DFT results

r2SCAN+rVV10 gives caesium tellurate (Cs2TeO4) [No. 62] an enthalpy of formation of -1.58 eV/atom.
r2SCAN+rVV10 predicts that Fm-3m Pt(100) on Fd-3m LaPt2(100), fit 2 has a work of interfacial separation of 4.05 J/m², a shortest nearest-neighbor distance across the interface of 2.78 Å and a work function of the film minus that of the substrate of 1.87 eV.
r²SCAN predicts that recoil-free γ-ray resonance absorption by ruthenium-99 in RuSm2Ge2 [No. 12] has a Ru Mössbauer shift δ (w.r.t. Ru metal) of -0.42 mm/s and a nuclear quadrupole coupling constant of ruthenium of -0.33 mm/s.
PET-OMat-S (machine-learned potential) gives CdNi6Mn [No. 187] an enthalpy of formation of 0.04 eV/atom.
r²SCAN gives Rh4Ni2Zr2B [No. 139] a N(EF) of 0.55 per eV per atom.
r²SCAN predicts that Rh7Ga [Fm-3m] has a R(450 nm) of 71 %, a R(550 nm) of 78 %, a R(633 nm) of 81 % and a R(650 nm) of 81 %.
r2SCAN+rVV10 with HSE06 band edges gives the BaB2O4(11-20)/SrZn2As2(0001) heterojunction a ΔEv (film relative to the substrate) of -3.53 eV and a ΔEc (film relative to the substrate) of 2.11 eV.
r²SCAN predicts that Sc6GeTe3Se2 [C2/m] has a calculated electronic band gap of 0.00 eV.
HSE gives the (010) surface plane of In4Au5Co [No. 8] (6.6 Å film) a total magnetic moment per atom of 0.20 μ_B/atom.
LDA predicts that RuMo3V4 [No. 123] has an atomic volume of 13.5 Å³/atom.
HSE gives disilicon dinitride oxide (Si2N2O) [No. 36] (+1.2% shear strain between [100] and [010]) a conduction-band effective mass of 0.46 mₑ.
r²SCAN gives GaAl3As4 [P-43m] (at 600 K) a third-order force as a percentage of the second-order force for classical thermal displacements of 22, a four-phonon scattering as a percentage of all scattering of heat-carrying phonons of 20 and a percent of lattice heat conduction due to interband phonon tunneling of 1.
r2SCAN with HSE06's shift gives TiO2–SiO2–HfO2 glass (47 mol% TiO2, 27 mol% SiO2, 26 mol% HfO2) (remark: a learned potential made the glass) a calculated E_Tauc of 4.363 eV and an index of refraction (n) for 633 nm light of 1.994.
r²SCAN predicts that InPt6Pa [No. 123] has an ε2 at 3 eV excluding the intraband (Drude) term of 22 and an ε2 at 5 eV excluding the intraband (Drude) term of 13.
r2SCAN+rVV10 predicts that C16H18O2 [No. 43] has a bulk modulus divided by modulus of rigidity of 2.48, a speed of sound (longitudinal) of 3.68 km s⁻¹, a shear sound velocity of 1.88 km s⁻¹, an average acoustic velocity of 2.11 km s⁻¹, a Debye temperature of 304 K and an amorphous limit of the lattice thermal conductivity of 0.97 W/mK.
r²SCAN gives Zr2Pd3Ag [P4mm] a real part ε1 of the complex permittivity for 633 nm light of 11 and an imaginary part of the relative permittivity at 633 nm of 11.
r²SCAN gives the Ge/Si(110) heterojunction with Cl incorporated interstitially at the interface (1.59×10¹⁴ per cm²) (remark: another sort of site lies lower) an energy of an interstitial in bulk Si relative to the main interface site of 0.12 eV, a relative energy when substituting for Ge in the first Ge atomic layer (main interface site = 0) of -0.09 eV, a site energy when replacing a host atom in the second germanium atomic layer, with the main interface site taken as zero of -0.04 eV, an energy of an interstitial at the interface relative to the main interface site of 0.00 eV, an energy on the substitutional site in the interior of Ge relative to the main interface site of -0.14 eV and an energy of an interstitial in bulk Ge relative to the main interface site of 0.00 eV.
r2SCAN+rVV10 predicts that P63/mmc C(0001) on P2/c ScNbO4(010) (remark: this method failed a lab check: work of separation) has a work of interfacial separation of 0.336 J/m².
PBEsol + SOC predicts that Bi4Sc5Te [No. 87] has an energy of the highest-frequency phonon mode of 27 meV.
r2SCAN+rVV10 predicts that hexagonal NbN(10-10)/Cu2SiS3(010) (remark: this method failed a lab check: work of separation) has a work of interfacial separation of 0.721 J/m².
MS-B86bl gives Ti3WO8 [Immm] (remark: doubtful: it includes the strain energy of another functional's geometry) an enthalpy of formation of -2.59 eV/atom.
mTASK predicts that AlHf3N2 [No. 194] has a N(E) within ~0.4 eV of EF of 0.288 states/eV per atom.
r²SCAN predicts that Sb8Te3 [No. 166] has a modulus of rigidity of 18 GPa and a modulus of elasticity of 45 GPa.
r²SCAN gives Sc4PtC2 [Cmcm] a Vzz(C) of 0.62 ×10²¹ V/m² and an EFG asymmetry (C) of 0.36.
r2SCAN+DMFT at 600 K with a fixed double counting predicts that TiTa2Mn [F-43m] (double counting: fixed, bands: r2scan, kelvin: 600) has a DMFT magnetic-ion character of the band-edge states (lesser of the two edge values, 0 if there is no gap or a broad band defines it) of 0.00 %.
GFN1-xTB (tight binding) predicts that Sn7Si [R3m] has an atomic volume of 32.5 Å³/atom.
r2SCAN+D3(BJ) gives a nanosheet of titanium(II) chloride (TiCl2) [No. 12] (1 layer) a cleavage energy Ecl of 0.29 J/m².
r²SCAN gives TiZr2C2 [No. 12] a modulus of rigidity of 120 GPa, a modulus of elasticity of 293 GPa, a Poisson ratio of 0.22, a crystallographic density Dx of 5.80 g/cc, a B of 173 GPa and a universal elastic anisotropy index of 0.08.
r2SCAN with HSE06 band edges predicts that C at the S position in zinc-blende ZnS [No. 216] has a (−/0) charge transition level above the VBM of 0.99 eV, a (−/0) charge transition level below the CBM of 2.38 eV, a (2−/−) charge transition level above the VBM of 2.04 eV and a (2−/−) charge transition level below the CBM of 1.33 eV.
GGA-PBEsol gives Al2GaYN4 [No. 25] a hole effective mass mh* harmonically averaged over directions of 1.592 mₑ, a Hill-averaged shear modulus GH of 61.52 GPa, a Young's modulus (Voigt–Reuss–Hill average) of 164.1 GPa, a ν (Hill average) of 0.334 and an isotropic aggregate VP of 7.367 km s⁻¹.
r²SCAN gives Mg3HgS3Se [No. 160] a softest optical mode frequency at q = 0 (negative if unstable) of 27.30 1/cm.
r2SCAN+U gives NaV(SO4)2 [C2/m] (at 300 K) a frequency below which phonons contribute 50% of κL in 100 nm grains of 101 1/cm and a frequency below which phonons contribute 90% of κL in 100 nm grains of 371 1/cm.